With r²SCAN, we obtain for SnRh2Ca6 (Immm) a spin contribution to the total magnetic moment with SOC of 1.20 μB per formula unit.
With r²SCAN, we obtain for SnAgBa (P6_3/mmc) a spin contribution to the total magnetic moment with SOC of 0.39 μB per formula unit.
With r²SCAN, we obtain for Ba4GeSb (C2/c) a spin contribution to the total magnetic moment with SOC of 0.88 μB per formula unit.
With r²SCAN, we obtain for IrRu4Ti5 (P4/mmm) a spin contribution to the total magnetic moment with SOC of 0.00 μB per formula unit.